Computed values

We ran r²SCAN on Zr4CSe5 (C2/m, monoclinic) and found that its energy above hull is 60 meV/atom, its cohesive energy is 5.74 eV/atom, its states at Fermi level is 0.35 per eV per atom, its unenhanced Sommerfeld coefficient is 8.3 mJ/(mol K²) and its density is 5.96 g/cm³. We ran r²SCAN on LaEuAu2 (P21/m) and found that its energy above hull is 3 meV/atom, its cohesive energy is 4.12 eV/atom, its states at Fermi level is 0.80 per eV per atom, its unenhanced Sommerfeld coefficient is 7.52 mJ/(mol K²), its density is 10.39 g/cm³ and its formation energy with spin-orbit coupling is -0.902 eV/atom.